Fe3Si (I4/mmm) was studied in DFT-r2SCAN, where its magnetic moment on the silicon atom equals -0.14 Bohr magnetons. Rb2CmO3 (C2/m) was studied in DFT-r2SCAN, where its Cm local moment m_Cm equals 5.90 Bohr magnetons.